First-principles data

Calculations on C14H8S2 (P21/c, No. 14) with rVV10 yield a volume of the unit cell of 515.9 Å³ and a number of formula units Z of 2.
With PBEsol, we obtain for SrPtMg2Si (I4mm) a unit cell volume (10 atoms) of 217.7 Å³.